Calculated properties

compound & symmetry & case & theory & remark & result \\
\hline
ZrPbO$_4$ & I4$_1$/a, tetragonal & - & r2SCAN & - & net magnetization 0.00 μB/atom \\
FeMn$_2$V$_8$ & C2/m, monoclinic & - & r2SCAN & - & mass density 6.94 g cm⁻³; formation energy with respect to competing phases 21 meV/atom; cohesive energy (E$_{coh}$) 4.50 eV atom⁻¹; Fermi-level density of states 0.53 per eV per atom \\
half-Heusler SnAuSc & - & Cr substituting for Sc (Cr$_\text{Sc}$), growth conditions most conducive to defect formation & r²SCAN with HSE06 band edges & - & energy of formation for net charge +1 with the electron chemical potential at the VBM 1.07 eV; energy of formation for net charge 0 with the electron chemical potential at the VBM 0.84 eV; energy of formation for net charge -1 with the electron chemical potential at the VBM 0.90 eV \\
Pt$_8$Ni$_2$Cr & C2/m, monoclinic & - & r2SCAN & - & density of states at the Fermi energy including spin-orbit interaction 0.93 per eV per atom; cohesive energy including spin-orbit coupling 5.04 eV atom⁻¹ \\
ZnMg$_2$Sr$_2$ & C2/c, monoclinic & - & r2SCAN & - & real part ε$_1$ of the complex permittivity for 633 nm light -10; imaginary relative permittivity (2nk) at 633 nm 11 \\
Ti$_4$GdCa$_3$O$_{12}$ & Pm, monoclinic & - & r²SCAN+U & - & plasma frequency ω$_p$ 1.79 eV; √⟨v_F²⟩ 2.99 ×10⁵ m/s; ρ$_{0λ}$ product 46.4 ×10⁻¹⁶ Ω m²; minimum unscreened plasma frequency 1.63 eV; largest intraband plasma frequency 1.92 eV; ρ × λ (best axis) 41.4 ×10⁻¹⁶ Ω m² \\
W$_6$V$_5$Ti & Immm, orthorhombic & - & HSE06 & - & calculated bandgap energy 0.00 eV \\
AuLa & Cmcm, orthorhombic & - & r2SCAN & - & B$_0$ 70 GPa \\
glassy (SnO$_2$)$_{0.784}$(MgO)$_{0.186}$(Ga$_2$O$_3$)$_{0.031}$ & - & - & r²SCAN+rVV10 & a learned potential made the glass & constant-volume specific heat (harmonic approximation, 100 K) 0.163 kJ/(kg K); constant-volume specific heat (harmonic approximation, 150 K) 0.250 kJ/(kg K); constant-volume specific heat (harmonic approximation, 200 K) 0.320 kJ/(kg K); constant-volume specific heat (harmonic approximation, 250 K) 0.372 kJ/(kg K); constant-volume specific heat (harmonic approximation, 300 K) 0.410 kJ/(kg K); constant-volume specific heat (harmonic approximation, 400 K) 0.459 kJ/(kg K) \\
Ta$_2$La$_3$As$_2$N$_4$ & I4/mmm, tetragonal & - & r2SCAN & - & closest Ta–N contact distance 2.09 Å; closest Ta–As contact distance 2.53 Å; closest La–N contact distance 2.69 Å \\
Ru$_7$TiO$_{16}$ & Immm, orthorhombic & - & r2SCAN & - & V$_{zz}$ at the Ti nucleus 2.76 ×10²¹ V/m²; asymmetry parameter η of the Ti EFG tensor 0.64; Ti quadrupolar coupling constant C$_Q$ (absolute value) 16.5 MHz; highest Ti NQR frequency 3.38 MHz \\
NaH$_2$ICl$_8$ & C2/m, monoclinic & - & r²SCAN+rVV10 & - & energy separation between the two highest valence bands 0.16 eV \\